| Crystal | Symmetry | Functional | Remark | Net magnetic moment [μB per formula unit] |
|---|---|---|---|---|
| Ba3Y2O5 | I4/mmm | r²SCAN+rVV10 | the magnetic order is undecided | 1.68 |
| ZnGeN2 | Pmc21 | r2SCAN | - | 0.00 |
| Ba24CrTe15O72 | P3m1 | r2SCAN | - | 0.00 |
| Ru2VGa | Fm-3m | r2SCAN | - | 0.00 |